First-principles data

Fr2NaIrF6 [Fm-3m]; r2SCAN shifted to the HSE06 gap; photon energy hν at the 10 per micron onset of direct absorption: 8.51 eV; direct absorption coefficient at 589 nm: 0.00 per μm; η_max of an ideal 0.5 μm thick solar cell (direct transitions only): 0.0 %
dicalcium iron hexahydride [Fm-3m]; r2SCAN shifted to the HSE06 gap; photon energy hν at the 10 per micron onset of direct absorption: 5.37 eV; direct absorption coefficient at 589 nm: 0.00 per μm; η_max of an ideal 0.5 μm thick solar cell (direct transitions only): 0.0 %
spinel zinc aluminum sulfide; r2SCAN shifted to the HSE06 gap; photon energy hν at the 10 per micron onset of direct absorption: 5.00 eV; direct absorption coefficient at 589 nm: 0.00 per μm; η_max of an ideal 0.5 μm thick solar cell (direct transitions only): 0.8 %
C26H26N2O3S [P1]; r2SCAN+rVV10 shifted to the HSE06 gap; photon energy hν at the 10 per micron onset of direct absorption: 2.30 eV; direct absorption coefficient at 589 nm: 0.00 per μm